First-principles data

HfZr₇C₂N₆ (space group Pm, no. 6) by PET-OMAD-S (machine-learned potential) -> volume of the conventional unit cell 191.5 Å³, number of formula units Z 1
NaKSe (space group P4/nmm, no. 129) by SCAN -> unit cell volume 180.1 Å³, number of atoms in the cell 6
In₃AsSe₃ (space group P3m1, no. 156) by r2SCAN+rVV10 -> cell volume 193.1 Å³, number of formula units Z 1
CaLa₂PbO₆ (space group R3̄, no. 148) by r²SCAN -> volume of the conventional unit cell (hexagonal axes, 30 atoms) 465.4 Å³, volume per atom 15.51 Å³
Fe₂NF (space group R3m, no. 160) by GGA-PBEsol -> unit cell volume (hexagonal axes, 12 atoms) 129.0 Å³, volume per atom 10.75 Å³
MgAg₂SiS₄ (space group I4̄2m, no. 121) by MACE-MPA-0 (machine-learned potential) -> unit cell volume (16 atoms) 357.3 Å³, volume per atom 22.33 Å³
TiPd₄ (space group I4/m, no. 87) by r²SCAN -> conventional cell volume 149.1 Å³, number of atoms in the cell 10, volume per atom 14.91 Å³
NaAlP₂S₆ (space group C2, no. 5) by r2SCAN+rVV10 -> unit-cell volume 414.4 Å³, number of atoms in the cell 20, volume per atom 20.72 Å³
At₂Cl (space group C2, no. 5) by r2SCAN+rVV10 -> cell volume 477.5 Å³, number of atoms in the cell 12
BaAg₂GeS₄ (space group I4̄2m, no. 121) by HSE -> volume of the unit cell (16 atoms) 382.6 Å³
Ba₂Li₄Sn₂SeS₅Te₂ (space group Cm, no. 8) by GGA-PBEsol -> unit cell volume 819.0 Å³, number of formula units Z 2
RbTaCl₆ (space group C2/c, no. 15) by r2SCAN+rVV10 -> cell volume 854.1 Å³, number of atoms in the cell 32
Pd₂AuSbSn (space group P3m1, no. 156) by r²SCAN -> unit cell volume (5 atoms) 99.13 Å³
RhCu (space group P4mm, no. 99) by vdW-DF -> cell volume V 83.03 Å³, number of atoms in the cell 6
In₂Ga₃As₄Bi (space group I4̄m2, no. 119) by r²SCAN -> unit-cell volume 533.2 Å³, number of formula units Z 2
MnNiAl₂ (space group P4/mmm, no. 123) by r²SCAN -> volume of the unit cell 50.72 Å³, number of atoms in the cell 4